First-principles data

Formula & Symmetry & Case & Method & Remark & Result \\
\hline
Ni$_3$Ca$_4$C$_5$ & C2/m, monoclinic & n-type conduction & r2SCAN with spin–orbit coupling & The undoped crystal's own electrons and holes change the coefficient by 10 μV/K or more up to 10²¹ per cm³ at 300 K, up to 10²¹ at 600 K and up to 10²¹ at 900 K, and the second set's often at heavier doping and lower temperature too. Those values hang on the overlap, and on giving electrons and holes the same relaxation time. r2SCAN can close a real gap. HSE06 gives these bands no gap & peak thermoelectric power factor per relaxation time at 300 K 0.19 ×10¹⁰ W/(m K² s); peak thermoelectric power factor per relaxation time at 600 K 1.6 ×10¹⁰ W/(m K² s); peak thermoelectric power factor per relaxation time at 900 K 4.0 ×10¹⁰ W/(m K² s) \\
SrCa2PdO5 & Immm & - & r²SCAN & - & theoretical lowest direct bandgap 0.76 eV \\
Zr$_4$O & R$\bar{3}$, rhombohedral & (10$\bar{1}$4) facet & PBEsol & - & surface energy γ 2.03 J m-2 \\
Sc$_3$AsTe$_3$ & P2$_1$/m, monoclinic & - & r2SCAN+rVV10 & - & rms vibrational amplitude of Sc in the a direction at 298 K 0.095 Å; rms displacement of Sc along the b axis at 298 K 0.091 Å; u$_{rms}$,∥c(Sc, 298 K) 0.095 Å; rms vibrational amplitude of As in the a direction at 298 K 0.081 Å; rms displacement of As along the b axis at 298 K 0.077 Å; u$_{rms}$,∥c(As, 298 K) 0.082 Å \\
PbSn$_3$In$_4$Te$_4$ & Pm, monoclinic & cell parameters taken from In$_4$PbGe$_3$Te$_4$ & HSE06+D3(BJ) & - & theoretical bandgap energy 0.20 eV \\
Ta$_2$BaF$_{12}$ & P1, triclinic & - & r²SCAN & - & hole effective mass m$_h$* at 9° to the [1$\bar{1}$0] axis 16 m0; hole effective mass m$_h$* at 9° to the [110] axis 30 m0 \\
wurtzite AlN & P6$_3$mc, hexagonal & complex of substitutional Si on the Al site and an Al-site vacancy & HSE06 & shallow levels aren't counted & highest stable q 2 e; most negative stable charge state -2 e \\
FeK$_2$IO$_6$ & Fm$\bar{3}$m, cubic & - & r²SCAN & - & splitting between the top valence band and the next same-spin band 0.05 eV \\
NbSe & C2/m & - & r2SCAN+rVV10 & - & theoretical density 7.37 g cm⁻³; formation energy ΔE$_{cp}$ relative to the most competing phases 47 meV per atom; atomisation energy per atom 5.60 eV/atom; D(E$_F$) 0.44 per eV per atom \\
NaAgC2N2 & R-3m & - & TASK & - & directionally averaged hole effective mass (harmonic mean) 2.324 m0; median optical excitation energy 8.783 eV \\
ε-ZnO$_2$H$_2$ & - & - & r²SCAN & without LO-TO splitting & top zone-centre optical mode 3397 cm^-1 \\
Rh$_3$Mg$_2$Si & R$\bar{3}$m, rhombohedral & (11$\bar{2}$3) facet & r²SCAN & - & work function Φ 4.23 eV \\